{"compound": "Pt2Cu3Au3", "space_group": "Pm", "system": "Pm order with 33% unlike pairs", "method": "DFT-LDA", "remark": "doubtful: it includes the strain energy of another functional's geometry", "energy relative to the P2/m order with 67% unlike pairs [meV/atom]": 53.34}